Calculations on LiGaSe2 (space group I-42d) with r2SCAN+rVV10 yield a volume of the unit cell (Z = 4) of 367.4 Å³ and a volume per atom of 22.96 Å³.

Calculations on Ca6Se3Te2S (space group C2/m) with MACE-MPA-0 (machine-learned potential) yield a cell volume V (24 atoms) of 674.1 Å³.

Calculations on V<sub>2</sub>O<sub>3</sub>(SO<sub>4</sub>)<sub>2</sub> (space group R32) with r2SCAN+rVV10 yield a volume of the conventional unit cell (hexagonal axes) of 518.0 Å³, a number of formula units Z of 3 and a volume per atom of 11.51 Å³.

Calculations on V6SnGe (space group Pm-3) with DFT (r2SCAN) yield a unit cell volume (8 atoms) of 113.3 Å³.

With r2SCAN+rVV10, we obtain for AgGa<sub>2</sub>PSe<sub>2</sub> (space group I-4m2) a unit cell volume of 275.4 Å³ and a number of formula units Z of 2.

Calculations on BaAg<sub>5</sub>Ga<sub>2</sub> (space group Immm) with DFT (r2SCAN) yield a unit cell volume of 342.7 Å³ and a number of atoms in the cell of 16.

Calculations on chalcopyrite copper gallium ditelluride with HSE06+D3 yield a conventional cell volume (Z = 4) of 419.7 Å³.

With DFT-PBEsol, we obtain for TeSe5 (space group C2) a cell volume V of 301.9 Å³ and a number of formula units Z of 2.

Calculations on Mg<sub>2</sub>Pt (space group P-3m1) with DFT-PBE yield a unit cell volume (3 atoms) of 51.48 Å³.

With DFT-PBEsol, we obtain for Pt<sub>2</sub>CoAl<sub>3</sub> (space group P4/mmm) a conventional cell volume (6 atoms) of 79.60 Å³.

Calculations on Ca4CoO5 (space group R3m) with r2SCAN+U+rVV10 yield a unit cell volume (hexagonal axes, 60 atoms) of 782.4 Å³.

Calculations on Ti<sub>2</sub>CoIrAs<sub>2</sub> (space group P-4m2) with hybrid DFT (HSE06) yield a conventional cell volume of 93.10 Å³ and a number of atoms in the cell of 6.

Calculations on AuRhSe<sub>2</sub> (space group R-3m) with DFT (r2SCAN) yield a unit cell volume (hexagonal axes) of 263.8 Å³ and a number of atoms in the cell of 12.

Calculations on ZrBeB (space group P6<sub>3</sub>/mmc) with DFT (r2SCAN) yield a unit cell volume of 70.32 Å³, a number of formula units Z of 2 and a volume per atom of 11.72 Å³.

With DFT (r2SCAN), we obtain for CaCoIn (space group Pnma) a volume of the unit cell of 247.8 Å³ and a number of formula units Z of 4.

With PET-OMAD-S (machine-learned potential), we obtain for CsAsBr<sub>4</sub> (space group Cmmm) a unit cell volume (12 atoms) of 474.7 Å³ and a volume per atom of 39.56 Å³.

Calculations on Ba4V2O8Te (space group I-42d) with DFT (r2SCAN) yield a unit cell volume of 1332 Å³ and a number of atoms in the cell of 60.

Calculations on TiNbCl<sub>6</sub> (space group Fm-3m) with SevenNet-0 (machine-learned potential) yield a cell volume V of 921.9 Å³, a number of atoms in the cell of 32 and a volume per atom of 28.81 Å³.

Calculations on Sr<sub>2</sub>TiSnO<sub>6</sub> (space group P4/mmm) with optB88-vdW yield a cell volume (10 atoms) of 130.6 Å³ and a volume per atom of 13.06 Å³.

With hybrid DFT (HSE06), we obtain for K<sub>2</sub>CuP (space group P3<sub>1</sub>21) a volume of the conventional unit cell (Z = 3) of 340.2 Å³ and a volume per atom of 28.35 Å³.

With DFT-PBE, we obtain for Sn (elemental tin) (space group Ia-3) a cell volume of 540.3 Å³, a number of atoms in the cell of 16 and a volume per atom of 33.77 Å³.

With optB88-vdW, we obtain for TiMo<sub>3</sub>SSe<sub>7</sub> (space group Pm) a unit cell volume (12 atoms) of 254.7 Å³ and a volume per atom of 21.23 Å³.

With SevenNet-0 (machine-learned potential), we obtain for MgZn<sub>3</sub>O<sub>4</sub> (space group P3m1) a unit cell volume of 98.90 Å³ and a number of atoms in the cell of 8.

With HSEsol, we obtain for Cs<sub>2</sub>HfF<sub>6</sub> (caesium hexafluorohafnate) (space group P-62m) a unit cell volume (9 atoms) of 148.2 Å³.

With DFT (r2SCAN), we obtain for AgAu3Hg2O8 (space group P-1) a unit cell volume (14 atoms) of 185.0 Å³ and a volume per atom of 13.21 Å³.

Calculations on Ir2GeSi (space group P21/c) with DFT (r2SCAN) yield a unit cell volume of 237.1 Å³, a number of formula units Z of 4 and a volume per atom of 14.82 Å³.

With PET-OMat-S (machine-learned potential), we obtain for PbGeAs<sub>2</sub> (space group Fdd2) (remark: doubtful: it relaxed to a cell whose proportions differ from the given one's by over 8%) a unit cell volume (Z = 8) of 870.6 Å³.

With DFT (r2SCAN), we obtain for Ga2Ge3N4 (space group P21) a unit cell volume of 740.9 Å³ and a number of atoms in the cell of 54.

With DFT (r2SCAN), we obtain for Sr<sub>2</sub>AuAl<sub>7</sub> (space group P-4m2) a unit cell volume of 217.3 Å³ and a number of atoms in the cell of 10.

With hybrid DFT (HSE06), we obtain for Ta<sub>2</sub>Ge<sub>3</sub> (space group I4/mmm) a conventional cell volume of 163.0 Å³ and a number of atoms in the cell of 10.

With BEEF-vdW, we obtain for RhIn2 (space group Pnma) a conventional cell volume of 248.5 Å³ and a number of atoms in the cell of 12.

With DFT (r2SCAN), we obtain for Ni<sub>5</sub>AuSe<sub>8</sub> (space group F-43m) a cell volume (Z = 4) of 1048 Å³ and a volume per atom of 18.71 Å³.